DFT results

mBJ run on SrPbTi2O6 in Pmm2 finished: theoretical minimum vertical band gap = 2.929 eV
r2SCAN+U run on BiMn2O6 in P-31m finished: largest magnetic moment from the spin density integrated over an atomic sphere = 2.56 μ_B
r2SCAN with HSE06 band edges run on YPS in Pnma, vacant sulfur site, 4c position, (x, y, z) = (0.49, 0.25, 0.69) (remark: further charges may be stable) finished: no. of unpaired electrons for defect charge +2 = 0.00, no. of unpaired electrons for defect charge +1 = 1
GGA-PBEsol run on Al4AsSb3 in I-42m, Sn substituting for Al (site 1 of 2), 1 in 16 finished: substitutional energy = 1.00 eV
r²SCAN run on La2S3 in Fddd finished: theoretical electronic band gap = 2.60 eV; vs experiment: La2S3 (phase not stated): band gap 2.91 eV
r²SCAN run on CuAgAu in C2/m finished: elastic constant C46 = -12.0 GPa
r2SCAN+rVV10 run on Ba2Ag3ZnBi4 in P-4m2 finished: average net Bader charge per Ba atom = 1.32 e, average net Bader charge per Ag atom = -0.30 e, average net Bader charge per Zn atom = 0.16 e, average net Bader charge per Bi atom = -0.48 e
r2SCAN+rVV10 run on Pb7Sb2F20 in C2/m finished: E_exf = 25.6 meV Å⁻²
HSE run on Na3LiP2O7 in C2221 finished: high-frequency relative permittivity = 2.28, refractive index (RI) = 1.51, birefringence = 0.009, below-bandgap Fresnel reflectance = 0.041, electronic polarizability = 10.9 Å³ per formula unit
DD-r2SCANH run on Cd3In2GaP3Se3 in Cm, +1.6% biaxial strain in the (010) plane finished: theoretical minimum vertical band gap = 1.416 eV
r²SCAN run on Sc2ZrZn in P4/mmm finished: magnetization M = 0.00 Bohr magnetons per atom
r²SCAN run on TiNb3Mo in Cm finished: EFG tensor eigenvalue V_zz for Ti = -1.04 ×10²¹ V/m², Ti-site field-gradient asymmetry parameter = 0.32, magnitude of the Ti quadrupole coupling constant = 6.22 MHz, highest-frequency Ti NQR line = 1.32 MHz, EFG tensor eigenvalue V_zz for Mo = 2.48 ×10²¹ V/m², Mo-site field-gradient asymmetry parameter = 0.65